First-principles data

crystal & symmetry & case & method & remark & result \\
\hline
W3Al8 & C2/m & - & r2SCAN & - & interband ε2 (0.5 eV) 7.0; interband ε2 (0.75 eV) 7.4; interband ε2 (1 eV) 9.5; interband ε2 (1.25 eV) 16; interband ε2 (1.5 eV) 14; interband ε2 (2 eV) 17 \\
Pt3B2 & R-3c & (11-23)-oriented surface & r2SCAN & - & work function 5.48 eV \\
C22H16Cd3N30S6 & P-1 & - & r²SCAN+rVV10 & - & hole density of states mass 7.7 m_e; effective density of valence states at 300 K 5.3e+20 per cm³; distance to the next valence band 0.04 eV \\
glassy Al0.39Y0.26Si0.18Ba0.17O0.737N0.512 & - & - & r²SCAN+rVV10 & a learned potential made the glass & density 4.240 g/cm³; Young's modulus 101.968 GPa; mean coordination of the cations 5.109; mean bond length 2.214 Å; formation energy -2.517 eV/atom \\
Cs2Np2VSe6 & C2/m & - & r²SCAN+rVV10 & - & energy above hull 39 meV/atom; cohesive energy 4.49 eV/atom; density 5.85 g/cm³; formation energy with spin-orbit coupling -1.523 eV/atom \\
GdTa4O12 & Pm & - & r²SCAN shifted to the HSE06 gap & - & refractive index at 589 nm (nearly perpendicular to the ab plane) 1.87; refractive index at 589 nm (at 7° from a) 2.22; refractive index at 589 nm (along b) 2.63 \\
Y2PtGe3 & Fmmm & - & r2SCAN & - & states at the Fermi level per eV per atom of its element (Y 4d) 0.81; states at the Fermi level per eV per atom of its element (Pt 5d) 0.25; states at the Fermi level per eV per atom of its element (Ge 4s) 0.020; states at the Fermi level per eV per atom of its element (Ge 4p) 0.16 \\
LaF3 & Pmmn & - & a fit to the RPA's screening (on r²SCAN's bands) & - & inverse range of the screening 1.51 Å⁻¹ \\
Ti2GeN & P63/mmc & - & r2SCAN & - & plasma frequency 5.19 eV; rms Fermi velocity 5.16 ×10⁵ m/s; resistivity times mean free path 10.4 ×10⁻¹⁶ Ω m²; lowest plasma frequency 3.42 eV; highest plasma frequency 5.87 eV; resistivity times mean free path along best axis 8.40 ×10⁻¹⁶ Ω m² \\
TaN & I4_1md & holes & r²SCAN + spin-orbit coupling & The undoped crystal's own electrons and holes change the coefficient by 10 μV/K or more up to 10¹⁸ per cm³ at 600 K and up to 10¹⁹ at 900 K, and the second set's often at heavier doping and lower temperature too. Those values hang on the gap, and on giving electrons and holes the same relaxation time. r2SCAN usually makes a gap too narrow. HSE06 gives these bands a gap of 0.75 eV & Seebeck coefficient at 900 K (doping 1e+18 per cm³) 163 μV/K; Seebeck coefficient at 900 K (doping 1e+19 per cm³) 281 μV/K; Seebeck coefficient at 900 K (doping 1e+20 per cm³) 164 μV/K; Seebeck coefficient at 900 K (doping 1e+21 per cm³) 104 μV/K \\
TiSi(001)/Si(111) contact with Sb dopant atoms on interfacial Si sites & - & 1.95×10¹⁴ atoms/cm² & r2SCAN & the Fermi level reaches a band edge; an idealized interface; this method failed its lab check & electron barrier 0.01 eV; hole barrier 0.76 eV \\
ZnNiHfO4 & Imma & - & r²SCAN+U & - & electron effective mass 0.39 m_e \\
CuSeO4·5H2O & P-1 & (001)-oriented surface, top layer a half layer of Cu, then O & r²SCAN+rVV10 & - & moment within spheres of topmost atoms (Cu) 0.70 μB \\
InGaAsSb & R3m & - & PET-MAD-S 1.6 (machine-learned potential) & - & lowest optical phonon at the zone centre (negative if imaginary) 33.77 cm⁻¹ \\
Cd2(CN2)S & P-4m2 & wavelength: 248, thickness: 2000, diameter: 50, bias: 3, gap: HSE06, bands: semilocal & AMSET (on r²SCAN's bands) & - & mobility of electrons in the photodiode 29.0 cm²/(V s); mobility of holes in the photodiode 11.4 cm²/(V s) \\
ScAu2Zn & Fm-3m & (110) surface, 9.2 Å film & r²SCAN+D3(BJ)-ATM & - & surface energy 1.33 J/m2 \\